First-principles data

Compound & Space group & Theory & Remark & Result \\
\hline
HgZnSe2 & #160 & r2SCAN+rVV10 & - & unit cell volume (hexagonal axes) 306.5 Å³; number of formula units Z 3 \\
NiPS3 & #12 & vdW-DF-cx & not the ground state; doubtful & unit cell volume (20 atoms) 357.0 Å³ \\
AgZnCdTlS4 & #82 & SOGGA & - & unit cell volume 368.0 Å³; number of atoms in the cell 16 \\
BeHg3Te4 & #121 & PBE0 & - & unit cell volume 502.4 Å³; number of atoms in the cell 16; volume per atom 31.40 Å³ \\
Te5Se3 & #139 & GGA-PBEsol & - & unit cell volume 441.5 Å³; number of formula units Z 2 \\
PbTa2O6 & P4/mmm & r2SCAN+rVV10 & - & unit cell volume 123.9 Å³; number of atoms in the cell 9; volume per atom 13.77 Å³ \\
hexagonal CdTe & #186 & HSEsol & - & unit cell volume 136.0 Å³; number of formula units Z 2 \\
BiSbTe3 & #10 & rVV10 & - & unit cell volume (10 atoms) 352.0 Å³; volume per atom 35.20 Å³ \\
YFe2Ge2 & #139 & vdW-DF-cx & doubtful: it relaxed to a cell whose proportions differ from the given one's by over 8% & unit cell volume 157.3 Å³; number of atoms in the cell 10 \\
Ti3Nb2Mn5 & #38 & r²SCAN & - & unit cell volume (80 atoms) 1198 Å³; volume per atom 14.98 Å³ \\
LiGaSSe & #9 & r²SCAN & - & unit cell volume (16 atoms) 345.7 Å³ \\
Pb3SSe2 & #12 & HISS & - & unit cell volume 337.8 Å³; number of formula units Z 2; volume per atom 28.15 Å³ \\
GaAlCr2O6 & #146 & HSE & - & unit cell volume (hexagonal axes, 30 atoms) 281.1 Å³ \\
WAu2 & #63 & MACE-MPA-0 (machine-learned potential) & - & unit cell volume 200.2 Å³; number of formula units Z 4; volume per atom 16.68 Å³ \\
Mg2GeSiN4 & #82 & GGA-PBEsol & - & unit cell volume 178.9 Å³; number of atoms in the cell 16 \\
PbSi4C5 & I-4m2 & GFN1-xTB (tight binding) & - & unit cell volume (Z = 2) 245.4 Å³ \\